Computed values

Formula & Space group & System & Theory & Remark & Result \\
\hline
wolframite-type ScTaO4 & P2/c & electrons & r²SCAN + spin-orbit coupling & - & Seebeck coefficient at 600 K (doping 1e+18 per cm³) -831 μV/K; Seebeck coefficient at 600 K (doping 1e+19 per cm³) -633 μV/K; Seebeck coefficient at 600 K (doping 1e+20 per cm³) -435 μV/K; Seebeck coefficient at 600 K (doping 1e+21 per cm³) -237 μV/K \\
At3 K1 Rb2 & P$\bar{3}$m1 & - & r²SCAN + spin-orbit coupling & - & valence spin splitting 0.00 meV; valence spin splitting coefficient α 0.00 eV Å; conduction spin splitting 0.00 meV; conduction spin splitting coefficient α 0.00 eV Å \\
Br1 Ir1 Te2 & R3m & - & r²SCAN+rVV10 & - & hole mass (in the ab plane) 1.4 m_e; hole mass (along c) 1.8 m_e \\
F3 Li1 Na2 O3 W1 & R3 & - & r²SCAN+D3(BJ) & doubtful & hole mass (harmonic mean over directions) 5.399 m_e \\
AlB3N4 & P-4m2 & at 12 GPa & GGA-PBEsol & - & lowest optical phonon at the zone centre (negative if imaginary) 276.9 cm⁻¹; mean lattice thermal conductivity at 300 K 279.1 W/(m K); lattice thermal conductivity across the c axis at 300 K 330.8 W/(m K); lattice thermal conductivity along the c axis at 300 K 175.7 W/(m K); mean lattice thermal conductivity at 300 K with a single isotope of each element 310.8 W/(m K) \\
Al2 Sr1 Te4 & P4/nbm & temperature: 600 K & r²SCAN+rVV10 & - & lattice thermal conductivity within one 100 nm grain (a) 0.61 W/(m K); lattice thermal conductivity within one 100 nm grain (b) 0.61 W/(m K); lattice thermal conductivity within one 100 nm grain (c) 1.3 W/(m K) \\
Ba2 O6 Ta1 Tl1 & Fm$\bar{3}$m & - & PET-OMat-S (machine-learned potential) & - & lowest optical phonon at the zone centre (negative if imaginary) -90.40 cm⁻¹ \\
Al3 Ga2 In1 N6 & Cm & - & r²SCAN+D3(BJ) & - & volume 11.4 Å³/atom \\
Al4 Ir1 La1 & Pmma & - & r²SCAN & - & formation energy -0.75 eV/atom \\
PbGd2Br2 & P-3m1 & - & r²SCAN+rVV10 & - & volume 32.1 Å³/atom \\
PdIrO4 & I41md & - & r²SCAN & - & states at the Fermi level per eV per atom of its element (Pd 4d) 0.80; states at the Fermi level per eV per atom of its element (Ir 5d) 0.82; states at the Fermi level per eV per atom of its element (O 2p) 0.28 \\
Ca3 O6 Rh1 Y1 & R$\bar{3}$c & temperature: 600 K & r²SCAN & - & frequency below which heat is carried (50%) 80 cm-1; frequency below which heat is carried (90%) 290 cm-1 \\
CuSiF$_6$·4H$_2$O & P2$_1$/c & (0 0 1) surface, terminated by FH$_2$ over FO, from the bulk band edges & r²SCAN+rVV10 & - & surface ionization energy 6.52 eV \\
Co1 Ir1 Mn1 Nb1 & Pmmm & - & r²SCAN & - & reflectance (450 nm) 57 %; reflectance (550 nm) 52 %; reflectance (633 nm) 52 %; reflectance (650 nm) 52 % \\
Cu4 Ga1 La2 Sn3 & P$\bar{4}$m2 & - & r²SCAN & - & states at the Fermi level per eV per atom of its element (Sn 5p) 0.37 \\
ordered In$_{0.75}$Ga$_{0.25}$Se$_{0.75}$S$_{0.25}$ & R3m & at 2 GPa & rVV10 & doubtful: the gap is so narrow that the bands may be crossed or inverted & computed band gap 0.06 eV \\
TbPd2Ge2 & I4/mmm & - & r²SCAN & - & resistivity times mean free path along worst axis 15.3 ×10⁻¹⁶ Ω m² \\
Ho1 Pt1 & Pnma & - & r²SCAN & - & mean Bader charge (Ho) 1.64 e; mean Bader charge (Pt) -1.64 e \\
ordered Cd$_{0.2}$Zn$_{0.8}$S & P3m1 & fluorine-for-sulfur substitution (FS), Wyck. 1b, frac. coords. 1/3 2/3 0.18 & HSE & - & transition level above valence band (+1/-1) 1.51 eV; transition level below conduction band (+1/-1) 1.05 eV \\
Bi1 S2 Y4 & Cmcm & - & r²SCAN+rVV10 & - & mean Bader charge (Y) 1.45 e; mean Bader charge (Bi) -1.95 e; mean Bader charge (S) -1.85 e \\
Mg1 O3 Se1 & Pnma & - & r²SCAN & - & electron density of states mass 3.1 m_e; effective density of conduction states at 300 K 1.4e+20 per cm³; distance to the next conduction band 0.00 eV; hole mass 2.5 m_e; hole density of states mass 4.0 m_e; effective density of valence states at 300 K 2e+20 per cm³ \\
O6 Sb1 Sr2 Yb1 & P2$_1$/c & temperature: 600 K & r²SCAN & - & frequency below which heat is carried in 100 nm grains (50%) 61 cm-1; frequency below which heat is carried in 100 nm grains (90%) 202 cm-1 \\
At2 Cs1 Fr1 & P4/mmm & biaxial ε$_∥$ = +1.6%, (001) plane & GGA-PBEsol & without LO-TO splitting & highest zone-center phonon frequency 50 cm-1 \\
Al2 As1 Mn1 O8 & Cmmm & - & r²SCAN+U & - & mean Bader basin volume (Mn) 6.5 Å³; mean Bader basin volume (Al) 3.1 Å³; mean Bader basin volume (As) 5.7 Å³; mean Bader basin volume (O) 11.3 Å³ \\
Y4Ni10Ga21 & C2/m & - & r²SCAN & - & bulk modulus 118 GPa \\
C3 Hf4 Nb2 Sn3 & C2/c & 119Sn Mössbauer resonance & r²SCAN & - & mean isomer shift against CaSnO3 or SnO2 1.97 mm/s \\
Ba3 O9 Te2 Zn1 & P$\bar{3}$m1 & - & r²SCAN & - & sunlight absorbed by an opaque piece 73 %; daylight through a 10 nm film 83 %; width of hyperbolic range 0.12 eV; mean interband ε2 from 800 to 2500 nm 9.8 \\
FeAl6Ge2 & P-62m & - & MACE-MPA-0 (machine-learned potential) & - & bulk modulus 84 GPa \\
Ag6 In1 Sb1 & Pmm2 & 121Sb Mössbauer resonance & r²SCAN & - & isomer shift against InSb (Sb) -1.67 mm/s; quadrupole coupling (Sb) 2.37 mm/s; field gradient Vzz (Sb) -5.41 ×10²¹ V/m²; field gradient's asymmetry (Sb) 0.04 \\
In2 Lu1 N4 Sc1 & P2/m & - & PET-OMAD-S (machine-learned potential) & without LO-TO splitting & highest zone-center phonon frequency 581 cm-1 \\
Ta3WRu2 & - & (101) film, about 9 Å thick ({310} on the underlying cubic axes), with Co for the outermost Ru & HSE03 & - & density of states within about 0.2 eV of the Fermi level 0.622 states/eV per atom; spin polarisation near the Fermi level 7.53 %; largest spin moment on one atom 1.604 μB \\
β-Li3TaO4 & C2/c & Li 1s core level, reference: lithium, in space group 229 & r²SCAN & - & binding energy from the valence band top 52.63 eV; binding energy shift -2.07 eV; initial state part of the shift -4.50 eV; screening part of the shift 2.43 eV \\